Q: What does r²SCAN+rVV10 give for Cs2K2CdAs2 (R-3m)?
A: The mn* parallel to the (001) plane is 0.29 m_e and the electron effective mass along [001] is 0.33 m_e.

Task: estimate the r2SCAN result for Tl3AgBe2F8 (P-3m1, No. 164).
Answer: mn* parallel to the (001) plane 0.62 m_e and electron effective mass along [001] 0.64 m_e

Q: What does r²SCAN+U+rVV10 give for TiBrCl (Pmn21, No. 31)?
A: The me*[100] is 4.6 m_e and the effective mass of electrons along the crystallographic b axis is 6.8 m_e.

Q: What does r²SCAN+U give for Li2Ni(CO3)2 (P21/c, No. 14)?
A: The effective mass of electrons along the crystallographic b axis is 14 m_e and the electron effective mass along [001] is 20 m_e.